Simulation summary

r²SCAN+rVV10 run on PrGdCl3 [C2/m] finished: net moment without the 4f moments of Pr = 0.00 μB per formula unit